Calculated properties

| crystal | symmetry | case | functional | remark | formation enthalpy [eV atom⁻¹] |
|---|---|---|---|---|---|
| tetragonal NbRuRhAl | #119 | - | r2SCAN | - | -0.71 |
| cubic HoNi4Au | #216 | - | r2SCAN | - | -0.38 |
| La3CS2 | C2/c | - | r2SCAN | - | -1.71 |
| MnAlSi | I4mm | - | RPA@PBEsol | doubtful: it includes the strain energy of another functional's geometry | -0.36 |
| orthorhombic ordered Ba0.5Sr0.5CuSi2 | #38 | 1:1 superlattice | SCAN+rVV10 | doubtful: it includes the strain energy of another functional's geometry | -0.33 |
| CuFeCrO3 | Cmcm | - | r²SCAN+U | - | -1.37 |
| Sn2TiO4 | P42/mbc | - | r²SCAN+rVV10 | - | -2.26 |
| trigonal YbMg2FeH8 | #164 | - | r2SCAN | - | -0.41 |
| monoclinic Ir2Ga | #6 | - | r2SCAN | - | -0.26 |